Calculations on RbCu2TcBr8 (space group C2/m, no. 12) with r²SCAN+rVV10 yield a unit cell volume (24 atoms) of 703.7 Å³ and a volume per atom of 29.32 Å³.

With DFT (r2SCAN), we obtain for InGa2Al2N5 (space group R3m, no. 160) a unit cell volume (hexagonal axes, 30 atoms) of 354.4 Å³.

Calculations on SrPt2In2 (space group C2/m, no. 12) with r²SCAN+SOC yield a unit-cell volume (10 atoms) of 238.7 Å³.

Calculations on Mg2CdHgZn2Te6 (space group P2, no. 3) with AM05 yield a unit cell volume (Z = 1) of 342.9 Å³.

With r²SCAN+rVV10, we obtain for Ba3GaAs3 (space group Pnma, no. 62) a unit cell volume (56 atoms) of 1815 Å³.

With r²SCAN+D4, we obtain for ZnSe2O5 (space group C2/c, no. 15) a conventional cell volume of 420.5 Å³ and a number of atoms in the cell of 32.

Calculations on Ti6WO12 (space group R-3, no. 148) with HISS yield a unit cell volume (hexagonal axes) of 600.2 Å³ and a number of formula units Z of 3.

With r²SCAN+D4, we obtain for LiOH (space group P4/nmm, no. 129) a conventional cell volume (6 atoms) of 51.54 Å³.